Simulation summary

[r2SCAN meta-GGA] ZrCoSi2 [Immm]: N(EF) = 0.30 per eV per atom
[r2SCAN meta-GGA] BaSi4O9 [P321], at 300 K: median group speed of heat-carrying modes in the direction of poorest heat conduction = 2.1 km s⁻¹, median τph (heat carriers, lowest-κ direction) = 18 ps
[r2SCAN meta-GGA] Cr2TiTe4 [Cm]: volume magnetization μ0M = 0.53 T, spin polarization P at the Fermi energy = 100 %
[r2SCAN meta-GGA] ZrCoSi [Cmcm]: first-neighbor distance r(Co–Si) = 2.33 angstrom, first-neighbor distance r(Zr–Si) = 2.73 angstrom